ZnCr(BO3)2 (R-3, no. 148), start: HSE06
functional: spin-polarised G₀W₀@HSE06
height of the lowest empty d state above the conduction band bottom from one-shot GW on top of HSE06: 0.00 eV

CuFeO3 (R-3)
functional: spin-polarised G₀W₀@HSE06
height of the lowest empty d state above the conduction band bottom from one-shot GW on top of HSE06: 0.00 eV